{"formula": "Sr₄PtO₆ (strontium platinum oxide)", "sg": "#167", "xc": "SevenNet-l3i5 (machine-learned potential)", "unit cell volume (hexagonal axes, Z = 6) [Å³]": 1012, "volume per atom [Å³]": 15.33}
{"formula": "K₂LaBiTe₄ (potassium lanthanum bismuth telluride)", "sg": "#10", "xc": "r2SCAN+rVV10", "volume of the conventional unit cell [Å³]": 299.6, "number of atoms in the cell": 8}
{"formula": "KHg4InGa4Se6S6", "sg": "P1", "xc": "DFT (r2SCAN)", "cell volume (22 atoms) [Å³]": 573.8}
{"formula": "BaMgS₂ (barium magnesium sulfide)", "sg": "#59", "xc": "DFT (r2SCAN)", "unit-cell volume [Å³]": 204.1, "number of formula units Z": 2}
{"formula": "CaSn₃As₄ (calcium tin arsenide)", "sg": "#221", "xc": "r2SCAN+rVV10", "volume of the conventional unit cell (Z = 1) [Å³]": 190.6}
{"formula": "SnGeSeTe", "sg": "#160", "xc": "DFT (r2SCAN)", "volume of the unit cell (hexagonal axes) [Å³]": 338.8, "number of formula units Z": 3, "volume per atom [Å³]": 28.24}
{"formula": "Ta₅Ga₄ intermetallic", "sg": "#193", "xc": "DFT (r2SCAN)", "unit cell volume (Z = 2) [Å³]": 293.8}
{"formula": "SrAgCu₂F₈ (strontium silver copper fluoride)", "sg": "#82", "xc": "r2SCAN+U", "unit cell volume [Å³]": 322.8, "number of formula units Z": 2}
{"formula": "BaGa₂ZrO₆ (barium gallium zirconium oxide)", "sg": "#123", "xc": "PET-OMat-S (machine-learned potential)", "unit cell volume (Z = 1) [Å³]": 117.6}
{"formula": "AlGaPSb", "sg": "#156", "xc": "DFT-PBEsol", "unit-cell volume (4 atoms) [Å³]": 97.63}
{"formula": "diamond cubic Si", "sg": "Fd-3m", "xc": "modified Tersoff (force field)", "cell volume (8 atoms) [Å³]": 160.4, "volume per atom [Å³]": 20.05}
{"formula": "InGa₃Al₂Sb₆ (indium gallium aluminum antimonide)", "sg": "#156", "xc": "DFT (r2SCAN)", "conventional cell volume [Å³]": 360.9, "number of atoms in the cell": 12}
{"formula": "Ba2B12H12", "sg": "Fm-3", "xc": "DFT (r2SCAN)", "unit cell volume (104 atoms) [Å³]": 1144}
{"formula": "NaMnWCl₆ (sodium manganese tungsten chloride)", "sg": "#149", "xc": "r2SCAN+U", "volume of the conventional unit cell (Z = 1) [Å³]": 221.0, "volume per atom [Å³]": 24.55}
{"formula": "Sb2O3", "sg": "Fd-3m", "xc": "DFT (r2SCAN)", "cell volume [Å³]": 1442, "number of atoms in the cell": 80}
{"formula": "BaCaV₂O₇ (barium calcium vanadium oxide)", "sg": "#5", "xc": "DFT-PBEsol", "conventional cell volume (22 atoms) [Å³]": 352.3, "volume per atom [Å³]": 16.01}
{"formula": "Sc₇Co₂Se₂ (scandium cobalt selenide)", "sg": "#44", "xc": "DFT (r2SCAN)", "cell volume V [Å³]": 427.6, "number of atoms in the cell": 22, "volume per atom [Å³]": 19.44}
{"formula": "La₃SiTe₂", "sg": "#70", "xc": "r2SCAN+rVV10", "cell volume (Z = 16) [Å³]": 3149}
{"formula": "MgCrO₄ (magnesium chromium oxide)", "sg": "#63", "xc": "DFT-PBEsol", "volume of the unit cell [Å³]": 290.1, "number of formula units Z": 4}
{"formula": "BaK₂S₂ (barium potassium sulfide)", "sg": "#164", "xc": "DFT (LDA)", "unit-cell volume (5 atoms) [Å³]": 151.9}
{"formula": "NbNdNaKO₅", "sg": "#129", "xc": "DFT (r2SCAN)", "unit-cell volume (18 atoms) [Å³]": 271.3}
{"formula": "La₂Ir₂Ni intermetallic", "sg": "#71", "xc": "PET-OMat-S (machine-learned potential)", "cell volume V (10 atoms) [Å³]": 211.8, "volume per atom [Å³]": 21.18}
{"formula": "Cu₃B₇O₁₃Br", "sg": "#219", "xc": "DFT (r2SCAN)", "volume of the unit cell (192 atoms) [Å³]": 1707}
{"formula": "Be₂Si₂P₃As", "sg": "#5", "xc": "sX-LDA", "volume of the unit cell [Å³]": 266.3, "number of atoms in the cell": 16}